DFT results

- InBrF₂ (No. 9): r²SCAN+rVV10 cell volume V 295.7 Å³, number of atoms in the cell 16, volume per atom 18.48 Å³